Simulation summary

Ag4 As1 (I4/m) by r2SCAN => energy above hull (E_hull) 88 meV per atom, cohesion energy 2.78 eV/atom, total DOS at the Fermi energy 0.34 per eV per atom, bare linear specific-heat coefficient γb 4.00 mJ/(mol K²), calculated density 9.52 g/cm³
Mg2 Pd2 Sc1 (C2/m) by r2SCAN => energy above hull (E_hull) 62 meV per atom, cohesion energy 3.75 eV/atom, total DOS at the Fermi energy 0.35 per eV per atom, bare linear specific-heat coefficient γb 4.20 mJ/(mol K²), calculated density 5.80 g/cm³
Ga1 Y3 Zn2 (P-3m1) by r2SCAN => energy above hull (E_hull) 21 meV per atom, cohesion energy 3.52 eV/atom, total DOS at the Fermi energy 0.79 per eV per atom, bare linear specific-heat coefficient γb 11.22 mJ/(mol K²), calculated density 5.69 g/cm³
CoSi (Pnma) by PBEsol+DMFT => electronic heat capacity coefficient 4.624 mJ/(mol K²); vs experiment: CoSi (P213): Sommerfeld coefficient 1.3 mJ/(mol K²)
Mg1 Pt1 Zn1 (P-6m2) by r2SCAN => energy above hull (E_hull) 55 meV per atom, cohesion energy 3.58 eV/atom, total DOS at the Fermi energy 0.27 per eV per atom, bare linear specific-heat coefficient γb 1.92 mJ/(mol K²), calculated density 9.98 g/cm³, heat of formation with spin-orbit effects included -0.608 eV/atom
Ag3 Pd12 V1 (P4/mmm) by r2SCAN => energy above hull (E_hull) 25 meV per atom, cohesion energy 4.01 eV/atom, total DOS at the Fermi energy 1.07 per eV per atom, bare linear specific-heat coefficient γb 40.3 mJ/(mol K²), calculated density 11.27 g/cm³
H12 Sb1 Tl7 (Pm) by r2SCAN => energy above hull (E_hull) 59 meV per atom, cohesion energy 2.21 eV/atom, total DOS at the Fermi energy 0.18 per eV per atom, bare linear specific-heat coefficient γb 8.4 mJ/(mol K²), calculated density 5.72 g/cm³, heat of formation with spin-orbit effects included 0.053 eV/atom
Hf1 Ni4 Sc1 Si4 (Cmmm) by PBEsol => mean linear expansion coefficient α at room temperature 9.211 10⁻⁶/K, heat-capacity-weighted average of the mode Grüneisen parameters at room temperature 1.736, heat capacity at room temperature under constant pressure 223.7 J/(mol K), entropy (298.15 K) 251.7 J/(mol K)